First-principles data

ordered Na1.25Li0.75Te (space group No. 215)
functional: LDA
ε_∞ (isotropic average): 4.609
average linear CTE at room temperature: 25.06 ppm/K
Grüneisen γ(300 K): 1.304
heat capacity C_p at room temperature: 73.11 J/(mol K)
S at 298.15 K: 111.18 J/(mol K)
zero-frequency electronic refractive index (directional average): 2.147

B4PN3 (space group No. 8)
functional: PBEsol
ε_∞ (isotropic average): 6.773
average linear CTE at room temperature: 2.784 ppm/K
Grüneisen γ(300 K): 0.930
heat capacity C_p at room temperature: 89.68 J/(mol K)
S at 298.15 K: 47.088 J/(mol K)
zero-frequency electronic refractive index (directional average): 2.603

NaLiN2O6 (space group R-3)
functional: PBEsol
ε_∞ (isotropic average): 2.491
average linear CTE at room temperature: 38.66 ppm/K
Grüneisen γ(300 K): 1.605
heat capacity C_p at room temperature: 171.8 J/(mol K)
S at 298.15 K: 196.0 J/(mol K)
zero-frequency electronic refractive index (directional average): 1.578

Cu3Al2RhO6 (space group No. 12)
functional: PBEsol
ε_∞ (isotropic average): 7.140
average linear CTE at room temperature: 5.553 ppm/K
Grüneisen γ(300 K): 0.995
heat capacity C_p at room temperature: 217.8 J/(mol K)
S at 298.15 K: 211.0 J/(mol K)
zero-frequency electronic refractive index (directional average): 2.672